PtNi2Si3 (R3m), substitutional aluminum impurity at the silicon site (AlSi) (site 1 of 3), 1 in 12 by r2SCAN+SOC -> DOS within ~0.4 eV of EF 0.383 states/eV per atom